GGA-PBEsol gives Cr2Sn3Si (C2) (remark: not the ground state) a unit cell volume (12 atoms) of 217.0 Å³. r²SCAN gives tetragonal La2AgAu4Ge3 (P-4m2, no. 115) a unit cell volume of 213.3 Å³, a number of formula units Z of 1 and a volume per atom of 21.33 Å³. DFT-LDA predicts that geikielite (magnesium titanate) has a unit cell volume (hexagonal axes, 30 atoms) of 297.2 Å³. PBE+D3(BJ) gives monoclinic WTaS2Se2 (Pm, no. 6) a unit cell volume (12 atoms) of 232.0 Å³. GGA-PBE gives SnSi (I-4m2) a unit cell volume of 87.38 Å³ and a number of formula units Z of 2. r²SCAN predicts that Sr2BeN2 (C2/m) has a unit cell volume (20 atoms) of 355.2 Å³. GGA-PBE gives In2WO6 (P42/mnm) a unit cell volume (18 atoms) of 229.5 Å³ and a volume per atom of 12.75 Å³. r2SCAN+rVV10 predicts that orthorhombic LiMgGeO2(BO3) (Pbam, no. 55) has a unit cell volume (36 atoms) of 315.7 Å³ and a volume per atom of 8.770 Å³. rev-vdW-DF2 gives CsSnF3 (Pmmn) a unit cell volume (Z = 2) of 244.8 Å³. r²SCAN predicts that cubic TiSiO4 (titanium orthosilicate) (F-43m, no. 216) has a unit cell volume of 493.2 Å³ and a number of atoms in the cell of 24. GGA-PBEsol predicts that rhombohedral Li3Fe3PdO8 (R-3m, no. 166) has a unit cell volume (hexagonal axes) of 440.7 Å³ and a number of atoms in the cell of 45. PET-OMat-S+D3(BJ) (machine-learned potential) gives NaBeAs (P4/nmm) a unit cell volume of 98.86 Å³ and a number of formula units Z of 2. HISS+SOC gives trigonal Sn6SiC (P3m1, no. 156) a unit cell volume of 220.3 Å³, a number of atoms in the cell of 8 and a volume per atom of 27.53 Å³. r2SCAN+rVV10 predicts that orthorhombic BaMg2RhH8 (Pmmm, no. 47) has a unit cell volume (12 atoms) of 134.9 Å³. r²SCAN predicts that orthorhombic Sc2GaB2 (Pmma, no. 51) has a unit cell volume (30 atoms) of 402.3 Å³. r²SCAN predicts that hexagonal Ba5Zn5In (P-6m2, no. 187) has a unit cell volume of 352.1 Å³ and a number of atoms in the cell of 11.